Crystal, Space group, Theory, Cell volume [Å³], Number of atoms in the cell, Volume per atom [Å³]
Ti2SiGe, P-6m2, DFT (PBEsol), 67.67, 4, 16.92